Computed values

compound  symmetry  functional  conduction-electron plasma energy [eV]
rhombohedral Li<sub>3</sub>Sn  R-3m, #166  r2SCAN, from the optical spectrum  4.75